compound	symmetry	functional	unit-cell volume (Z = 2) [Å³]	volume per atom [Å³]
AlHf4Sc	C2/m, #12	r2SCAN meta-GGA	254.9	21.24